Simulation summary

We ran r²SCAN+rVV10 on InScCl₆ [R3] and found that its cell volume V (hexagonal axes) is 623.5 Å³ and its number of atoms in the cell is 24.
We ran SCAN on beryl (Be₃Al₂Si₆O₁₈) and found that its volume of the conventional unit cell (Z = 2) is 673.4 Å³.
When wurtzite germanium carbide is calculated with LDA, the cell volume (4 atoms) is 46.90 Å³.
When Co₆Sr₄SO₁₆ [Fmm2] is calculated with PBE+U, the conventional cell volume is 1739 Å³ and the number of atoms in the cell is 108.
We ran r2SCAN on Sc₃C [R3̄m] and found that its unit-cell volume (hexagonal axes, 12 atoms) is 239.9 Å³.
When CuZr₂Si₂AsTe [P4/nmm] is calculated with r²SCAN+rVV10, the cell volume (Z = 2) is 262.8 Å³.
We ran r2SCAN on TaSrSbO₆ [P312] and found that its cell volume (9 atoms) is 130.9 Å³.
When BaAlO(BO3) [P-6] is calculated with r²SCAN+rVV10, the unit cell volume (7 atoms) is 86.31 Å³.
When SnAu₄Sb [P4mm] is calculated with SevenNet-l3i5 (machine-learned potential) (remark: doubtful: it relaxed to a cell whose proportions differ from the given one's by over 8%), the unit cell volume (6 atoms) is 127.9 Å³.
When Zn₂CaP₂ [P3̄m1] is calculated with HSE06, the conventional cell volume is 96.40 Å³ and the number of atoms in the cell is 5.
When HfBaAs₂O₈ [P3̄m1] is calculated with SCAN, the unit cell volume (12 atoms) is 193.1 Å³.
When Pd₂PtFe [Fm3̄m] is calculated with EAM (force field), the volume of the unit cell (16 atoms) is 219.1 Å³.
When InBNAs [P6̄m2] is calculated with r²SCAN+D3(BJ), the volume of the conventional unit cell is 74.14 Å³ and the number of formula units Z is 1.
We ran r²SCAN+D3(BJ) on Zn2SnGeP4 [I-4] and found that its volume of the unit cell is 334.6 Å³ and its number of formula units Z is 2.
We ran HSE06 on PbS [P21/m] and found that its volume of the unit cell (8 atoms) is 244.8 Å³.
We ran r2SCAN on In2Ag2SnSb [P4mm] and found that its unit cell volume (6 atoms) is 145.1 Å³ and its volume per atom is 24.18 Å³.
We ran PET-OMat-S (machine-learned potential) on GeSiCSn [Pmm2] and found that its unit cell volume (4 atoms) is 75.25 Å³.
We ran r2SCAN on IrCaSb₂ [P4/nmm] and found that its unit cell volume (Z = 2) is 189.4 Å³.
When GaInCu₂O₄ [P3̄m1] is calculated with r2SCAN, the conventional cell volume (8 atoms) is 98.16 Å³.
We ran PBEsol on TlYSeTe [P6̄m2] and found that its unit cell volume is 242.1 Å³, its number of atoms in the cell is 8 and its volume per atom is 30.27 Å³.
When Zr3Te2S [R32] is calculated with RPBE, the volume of the conventional unit cell (hexagonal axes, 18 atoms) is 406.0 Å³ and the volume per atom is 22.56 Å³.
We ran r²SCAN+rVV10 on ScAgF₄ [P2₁/c] and found that its cell volume V (Z = 2) is 166.2 Å³.
We ran MACE-MPA-0 (machine-learned potential) on CuWNbTi [Pmmm] and found that its cell volume V (Z = 1) is 61.95 Å³ and its volume per atom is 15.49 Å³.
When orthorhombic perovskite sodium manganese trifluoride is calculated with AM05, the conventional cell volume (20 atoms) is 257.0 Å³ and the volume per atom is 12.85 Å³.
When GaIrHf [P6̄2m] is calculated with PBE, the conventional cell volume (Z = 3) is 152.8 Å³.
We ran r²SCAN+rVV10 on Bi₄Au₃PdSr₂ [P4̄m2] and found that its cell volume V is 270.9 Å³, its number of formula units Z is 1 and its volume per atom is 27.09 Å³.
We ran r2SCAN on Nb₃MnS₆ [P6₃22] and found that its conventional cell volume is 369.0 Å³, its number of atoms in the cell is 20 and its volume per atom is 18.45 Å³.
We ran PBEsol on silicon diselenide [C2] and found that its cell volume is 735.9 Å³, its number of formula units Z is 8 and its volume per atom is 30.66 Å³.
When CaSrBa₂Te₄ [P2/m] is calculated with MACE-MPA-0 (machine-learned potential), the conventional cell volume is 317.0 Å³ and the number of atoms in the cell is 8.
When Si₄C [Imma] is calculated with PBEsol, the unit-cell volume (20 atoms) is 325.9 Å³.
When MgBaB₁₂ [Fm3̄m] is calculated with r2SCAN, the volume of the unit cell (Z = 4) is 588.0 Å³ and the volume per atom is 10.50 Å³.
When ThMnF₆ [Pmn2₁] is calculated with r²SCAN+U, the cell volume V is 203.8 Å³, the number of formula units Z is 2 and the volume per atom is 12.74 Å³.